Calculated properties

With r²SCAN+rVV10, we obtain for monoclinic Au2HfBr6 (C2/c, monoclinic) a theoretical least direct gap of 2.28 eV and a theoretical band gap with spin-orbit coupling of 2.01 eV. Calculations on monoclinic Ca2PtIrO6 (C2/m, monoclinic) with r2SCAN meta-GGA yield a mean Bader charge (Ca) of 1.59 e, a mean Bader charge (Pt) of 1.53 e, a mean Bader charge (Ir) of 1.72 e and a mean Bader charge (O) of -1.07 e. Calculations on orthorhombic La4SnCSb (Cmcm, orthorhombic) with r2SCAN meta-GGA yield an electrons per atom (filled shells, La 5d) of 1.9, an electrons per atom (filled shells, La 4f) of 0.2, a band centre from the Fermi level (filled shells, La 4f) of -1.63 eV, an electrons per atom (filled shells, Sn 5s) of 1.4, a band centre from the Fermi level (filled shells, Sn 5s) of -7.01 eV and an electrons per atom (filled shells, Sn 5p) of 3.1. With r²SCAN+rVV10, we obtain for monoclinic AgOs2O2Br6 (Cm, monoclinic) an interband ε2 (0.5 eV) of 4.7, an interband ε2 (0.75 eV) of 4.8, an interband ε2 (1 eV) of 3.6, an interband ε2 (1.25 eV) of 3.9, an interband ε2 (1.5 eV) of 3.1 and an interband ε2 (2 eV) of 3.0. Calculations on tetragonal RbHg4Bi3 (P4/mmm, tetragonal) with r²SCAN+D3(BJ) (remark: doubtful) yield a density of states within about 0.2 eV of the Fermi level of 0.402 states/eV per atom. Calculations on C8H16 (P21/c) with r²SCAN+rVV10 yield a theoretical band gap of 6.8 eV. Calculations on monoclinic Ba7SrPd3 (Cm, monoclinic) with r²SCAN+rVV10 yield an exfoliation energy of 35.5 meV/Å², an exfoliation energy of 228 meV/atom, an exfoliation energy from a better stacking of 36.0 meV/Å², a layer states at Fermi level of 0.85 per eV per atom and a layer step in vacuum level of 0.04 eV. With r²SCAN + SOC, we obtain for monoclinic Mg2ScPaN4 (P2/m, monoclinic) a valence spin splitting of 0.00 meV, a valence spin splitting coefficient α of 0.00 eV Å, a conduction spin splitting of 0.00 meV and a conduction spin splitting coefficient α of 0.00 eV Å.